First-principles data

When SrYbSi₄N₇ in P6₃mc, No. 186 is calculated with r²SCAN, the occupation n_2p per N atom is 4.5 and the occupied N 2p band centre relative to the VBM is -3.45 eV.